Calculated properties

Calculations on monoclinic Lu3GaZr2F20 in C2/c with DFT (r2SCAN) yield a formation energy of -3.99 eV atom⁻¹.